formula, symmetry, theory, result
CaIn₂S₄ (calcium indium sulfide), No. 66, DFT (r2SCAN), cell volume V 685.4 Å³; number of atoms in the cell 28; volume per atom 24.48 Å³
PdCoNiSi₆, No. 44, MACE-MPA-0 (machine-learned potential), cell volume V 254.5 Å³; number of atoms in the cell 18
SrCuSeF, P4/nmm, DFT (LDA), cell volume V (8 atoms) 135.1 Å³; volume per atom 16.89 Å³
BaSnN₂, No. 122, DFT (r2SCAN), cell volume V (16 atoms) 296.6 Å³
Mg4Al3GaAs4O4, P1, MACE-MPA-0 (machine-learned potential), cell volume V 275.5 Å³; number of formula units Z 1
BaV₃O₈, No. 11, r²SCAN+U, cell volume V 323.5 Å³; number of formula units Z 2
ZrS2, Fm-3m, DFT-PBEsol, cell volume V (12 atoms) 237.1 Å³
Zn2NH, R-3m, DFT (LDA), cell volume V (hexagonal axes) 114.3 Å³; number of formula units Z 3; volume per atom 9.521 Å³
HfSiS₄, No. 141, HSE03, cell volume V 495.9 Å³; number of atoms in the cell 24
BaRhGa, No. 129, r²SCAN+rVV10, cell volume V 158.0 Å³; number of atoms in the cell 6
RaPdAs, No. 198, DFT (r2SCAN), cell volume V (Z = 4) 327.0 Å³
Li₅BO₄, No. 109, r²SCAN+rVV10, cell volume V 334.8 Å³; number of atoms in the cell 40; volume per atom 8.370 Å³
PdO₂ (palladium dioxide), No. 60, r²SCAN+rVV10, cell volume V 124.2 Å³; number of atoms in the cell 12
SnAs (tin arsenide), No. 194, LAK, cell volume V (Z = 2) 120.3 Å³
Zr₄Fe₂Pd₂Bi₃Sb, No. 5, DFT-PBEsol, cell volume V 490.8 Å³; number of formula units Z 2; volume per atom 20.45 Å³
Na₃WO₄Cl, No. 129, DFT-PBE, cell volume V (Z = 2) 312.7 Å³
AgNbMoO₆, No. 8, DFT (r2SCAN), cell volume V (18 atoms) 246.1 Å³; volume per atom 13.67 Å³
Ba₃Sr₃AsP₂Br₃, No. 8, PBEsol+D3(BJ), cell volume V 767.4 Å³; number of atoms in the cell 24
AgIrF₈, No. 129, DFT-PBE, cell volume V (Z = 2) 465.6 Å³
SnGe₅P₆, No. 8, rVV10, cell volume V 563.4 Å³; number of formula units Z 2
ReRhCoSi, No. 216, HISS, cell volume V (Z = 4) 213.3 Å³
Mg₂GeS₄, No. 62, r²SCAN+rVV10, cell volume V 569.5 Å³; number of atoms in the cell 28
tetragonal zircon bismuth vanadate, No. 141, AM05, cell volume V (Z = 4) 345.0 Å³
Zn₂SSe, No. 160, PET-OMAD-S (machine-learned potential), cell volume V (hexagonal axes) 249.0 Å³; number of atoms in the cell 12